compound & symmetry & theory & result \\
\hline
Pd$_{2}$RhSe$_{6}$ & C2/m, monoclinic & r2SCAN+rVV10 & layer thickness between outermost atomic planes 2.78 angstrom; bulk interlayer spacing 5.40 angstrom; minimum interatomic separation between neighbouring layers 3.10 angstrom \\
LiVP$_{2}$Se$_{6}$ & C2, monoclinic & r2SCAN+rVV10 & layer thickness between outermost atomic planes 3.31 angstrom; bulk interlayer spacing 6.65 angstrom; minimum interatomic separation between neighbouring layers 3.88 angstrom \\
V$_{3}$S$_{2}$ & I4/mmm, tetragonal & r2SCAN+rVV10 & layer thickness between outermost atomic planes 4.95 angstrom; monolayer strain on release from the crystal -0.2 %; bulk interlayer spacing 7.69 angstrom; minimum interatomic separation between neighbouring layers 3.53 angstrom \\